SevenNet-0 (machine-learned potential) run on orthorhombic Na₂ScTe₂F [Cmmm] finished: volume of the conventional unit cell (Z = 2) = 314.2 Å³
SevenNet-0+D3(BJ) (machine-learned potential) run on TiSiO4 [R-3m] finished: volume of the conventional unit cell (hexagonal axes) = 735.9 Å³, number of atoms in the cell = 36, volume per atom = 20.44 Å³
GGA-PBEsol run on AlBNP [P3m1] finished: volume of the conventional unit cell (Z = 1) = 45.89 Å³
r2SCAN+rVV10 run on orthorhombic Rb₂PdC₂ (rubidium palladium carbide) [Pbcn] finished: volume of the conventional unit cell = 518.6 Å³, number of formula units Z = 4
GGA-PBE run on Pr2Cr2Co15 [C2/m] finished: volume of the conventional unit cell (38 atoms) = 494.8 Å³, volume per atom = 13.02 Å³
GGA-PBEsol run on monoclinic AgInSn₃ intermetallic [C2/m] finished: volume of the conventional unit cell (Z = 4) = 509.1 Å³, volume per atom = 25.46 Å³
r²SCAN run on orthorhombic YRe₄Si₂ (yttrium rhenium silicide) [Cmmm] finished: volume of the conventional unit cell (14 atoms) = 231.7 Å³, volume per atom = 16.55 Å³
HISS run on tetragonal Fe₇Pb intermetallic [I4/mmm] (remark: doubtful) finished: volume of the conventional unit cell = 230.5 Å³, number of atoms in the cell = 16, volume per atom = 14.41 Å³
r²SCAN run on tetragonal Mg₂AgAu intermetallic [P4/mmm] finished: volume of the conventional unit cell (Z = 1) = 70.76 Å³
r2SCAN+rVV10 run on monoclinic Gd₂CuGe₆ (gadolinium copper germanide) [C2/m] finished: volume of the conventional unit cell (36 atoms) = 695.5 Å³
PET-OMat-S (machine-learned potential) run on orthorhombic Ga₃AlNP₃ [Pmm2] finished: volume of the conventional unit cell = 143.9 Å³, number of atoms in the cell = 8
r²SCAN run on cubic Sr₂Al₃O₆ (strontium aluminum oxide) [I4̄3m] finished: volume of the conventional unit cell (44 atoms) = 811.8 Å³
HSE run on LaPtAl4Ge2 [R-3m] finished: volume of the conventional unit cell (hexagonal axes) = 490.7 Å³, number of formula units Z = 3
r2SCAN+D3(BJ)-ATM run on AlI3O9 [P63] finished: volume of the conventional unit cell = 363.7 Å³, number of formula units Z = 2
r²SCAN run on NiPtCu2 [C2/m] finished: volume of the conventional unit cell = 98.16 Å³, number of atoms in the cell = 8
LDA run on rock salt indium monoselenide [Fm3̄m] finished: volume of the conventional unit cell (8 atoms) = 192.0 Å³